MgHgCd2S4 (space group I-42m) by r²SCAN + SOC -> intrinsic carrier concentration n$_i$ at T = 900 K 2e+15 cm^-3